Simulation summary

ruthenium nickel silicide (RuNi₃Si₈) (Cmmm, no. 65) / PET-OMat-S (machine-learned potential) / unit cell volume (Z = 2): 331.2 Å³
SrAl2S4 (I422) / SCAN / volume of the conventional unit cell: 328.3 Å³ / number of formula units Z: 2 / volume per atom: 23.45 Å³
Fe-Ni-Al compound FeNi₅Al₂ (Cmmm, no. 65) / DFT-r2SCAN / unit cell volume (Z = 2): 179.2 Å³
MgGeO2 (P4mm) / DFT (LDA) / unit cell volume: 56.51 Å³ / number of formula units Z: 1
ordered Cd₀.₈Hg₀.₂Se₀.₂Te₀.₈ (I-4, no. 82) / Stillinger-Weber (force field) / cell volume (20 atoms): 651.6 Å³
Ba₄Sb₂S (I4/mmm, no. 139) / r2SCAN+SOC / cell volume V: 614.9 Å³ / number of atoms in the cell: 14
MoWO5 (C2/c) / MACE-MPA-0 (machine-learned potential) / unit cell volume (28 atoms): 359.4 Å³
manganese cobalt phosphide (MnCo₄P) (P3m1, no. 156) / DFT-r2SCAN / conventional cell volume (6 atoms): 66.06 Å³
ordered Hg₀.₈Zn₀.₂Te (R3m, no. 160) / BLYP / unit-cell volume (hexagonal axes, 30 atoms): 1136 Å³
Zn₆S₄SeTe (P3m1, no. 156) / Stillinger-Weber (force field) / volume of the conventional unit cell (12 atoms): 264.3 Å³
NaLiSbNbS6 (R3) / PET-OMAD-S (machine-learned potential) / cell volume V (hexagonal axes): 729.5 Å³ / number of formula units Z: 3
L12 FePd₃ / MEAM (force field) / cell volume (4 atoms): 56.92 Å³ / volume per atom: 14.23 Å³
tungsten vanadium nitride (WVN₂) (P-6, no. 174) / DFT-PBEsol / conventional cell volume: 110.8 Å³ / number of atoms in the cell: 12 / volume per atom: 9.231 Å³
magnesium mercury zinc telluride (MgHgZn₂Te₄) (I-42m, no. 121) / PET-OMat-S+D3(BJ) (machine-learned potential) / volume of the unit cell: 495.8 Å³ / number of formula units Z: 2
rubidium vanadium oxide (Rb₃VO₄) (P-43m, no. 215) / PET-OMat-S (machine-learned potential) / unit cell volume (8 atoms): 188.7 Å³
ScRhPt6 (P4/mmm) / DFT-r2SCAN / cell volume: 123.4 Å³ / number of formula units Z: 1
CdHgAsCl (P3m1, no. 156) / AM05 / volume of the conventional unit cell (4 atoms): 120.8 Å³
Sr2HfSe4 (Pbam) / r2SCAN+rVV10 / volume of the unit cell: 390.3 Å³ / number of atoms in the cell: 14
Ba-Pd-Au compound Ba₂Pd₅Au₁₂ (R-3m, no. 166) / DFT-r2SCAN / unit-cell volume (hexagonal axes, Z = 3): 1113 Å³
Fe₂O(CO₃)₂ (P-1, no. 2) / DFT-PBE / unit cell volume: 173.9 Å³ / number of atoms in the cell: 11 / volume per atom: 15.81 Å³
strontium zirconium vanadium oxide (SrZrV₂O₈) (P-3m1, no. 164) / r2SCAN+D3(BJ) / volume of the unit cell (Z = 1): 186.1 Å³ / volume per atom: 15.51 Å³
Li₃PSO₃ (Cm, no. 8) / DFT-r2SCAN / unit cell volume (Z = 2): 188.3 Å³
Ru-Pt-Cu-Al compound RuPtCuAl (F-43m, no. 216) / N12 / unit cell volume: 212.0 Å³ / number of formula units Z: 4
NaSc3HgSb4 (P-43m) / PET-OMat-S (machine-learned potential) / unit cell volume: 306.4 Å³ / number of formula units Z: 1 / volume per atom: 34.04 Å³